- diarsenic triselenide (101) in Pnma, no. 62, outermost layer Se, subsurface Se, from the bulk band edges: DFT-HSE06 surface ionization potential 5.90 eV
- Ba3Co(CN)3 (10-10) in P6_3/m, no. 176, spin polarization neglected: DFT-r2SCAN surface ionization potential 1.84 eV
- reidite (ZrSiO4) in I41/a, (101) surface, ending in ZrO over O, from the bulk band edges: DFT-r2SCAN surface ionization potential 6.50 eV